Computed values

* YbRu2P2 in I4/mmm, No. 139, V_{Yb}^{×}, 25-atom host supercell: HSE12 (remark: doubtful) density of states within about 0.4 eV of the Fermi level 0.263 states/eV per atom
* Mo4NiCuAl10 in Pmmm, No. 47: optPBE-vdW density of states within about 0.4 eV of the Fermi level 0.463 states/eV per atom
* NbV2W9 in Immm, No. 71: SOGGA11 density of states within about 0.4 eV of the Fermi level 0.474 states/eV per atom
* NiBiSe in P213, No. 198, Se_{Bi}^{×}, 24-atom host supercell: r2SCAN+rVV10 density of states within about 0.4 eV of the Fermi level 0.518 states/eV per atom
* HfTaTi3Ir in R3m, No. 160: vdW-DF3-opt2 density of states within about 0.4 eV of the Fermi level 0.985 states/eV per atom, energy of mixing from Ta2Ti3Ir and Hf2Ti3Ir in the R-3m structure -1.975 meV/atom
* Ti4Zn in I4/mmm, No. 139: hybrid DFT (HSE06) density of states within about 0.4 eV of the Fermi level 0.788 states/eV per atom
* Sr3NiAl3Ge2 in P31m, No. 157, Al_{i}^{×}, 27-atom host supercell: DFT-PBEsol density of states within about 0.4 eV of the Fermi level 0.332 states/eV per atom
* full-Heusler MnFe2Si, Cu_{Fe}, 1 of 16 replaced: DFT (r2SCAN) (remark: doubtful) density of states within about 0.4 eV of the Fermi level 0.707 states/eV per atom, spin polarisation near the Fermi level 70.44 %, net spin moment of the cell 27.01 μB, largest spin moment on one atom 2.940 μB